Computed values

When NbAsTe (Immm) is calculated with r2SCAN+rVV10, the D<sub>calc</sub> is 7.75 g/cc, the decomposition energy ΔE<sub>d</sub> (compound minus competing phases) is 67 meV per atom, the E<sub>coh</sub> per atom is 4.65 eV atom⁻¹ and the density of states at the Fermi energy is 0.47 per eV per atom. When MnMgTe<sub>4</sub> (P2<sub>1</sub>/c, no. 14) is calculated with r2SCAN+rVV10, the E_above_hull is 6 meV per atom, the E<sub>coh</sub> per atom is 3.11 eV atom⁻¹, the D<sub>calc</sub> is 5.76 g/cc and the formation energy per atom including spin-orbit coupling is -0.550 eV atom⁻¹.